DFT results

GFN1-xTB (tight binding) predicts that In5P4As [No. 160] has a volume of the conventional unit cell (hexagonal axes) of 805.9 Å³ and a number of formula units Z of 3. DFT (PBE) predicts that Cs3TlSn4 [No. 63] has a unit cell volume (32 atoms) of 1618 Å³. GFN1-xTB (tight binding) gives B2NP [Pmm2] a unit cell volume (Z = 2) of 99.03 Å³. rigid-ion Morse (force field) predicts that Sn3SiO8 [No. 12] has a volume of the unit cell of 263.7 Å³ and a number of formula units Z of 2.